DFT results

## triclinic MgHg₇Zn₈S₁₆ in P1
r2SCANh results
unit cell volume (32 atoms): 714.2 Å³

## monoclinic Ge₂BiSbTe₅ in Cm
DFT-PBEsol results
unit cell volume (Z = 2): 549.3 Å³

## trigonal Sr₂TiCrTe₆ in P-3m1
DFT-PBEsol results
unit cell volume: 289.2 Å³
number of formula units Z: 1

## monoclinic Pd₂NiAu₃Sn₆ in C2/m
MACE-MPA-0 (machine-learned potential) results
unit cell volume: 517.8 Å³
number of atoms in the cell: 24

## LiAlSiO4 in P6222
DFT-r2SCAN results
unit cell volume: 268.0 Å³
number of atoms in the cell: 21

## HfVMo in Imma
DFT-r2SCAN results
unit cell volume: 203.6 Å³
number of formula units Z: 4

## monoclinic SrZn₂P₂ in C2/m
PET-OMat-S (machine-learned potential) results
unit cell volume: 209.3 Å³
number of formula units Z: 2

## tetragonal SrHgCl₄ in I-42m
r2SCAN+rVV10 results
unit cell volume (12 atoms): 333.6 Å³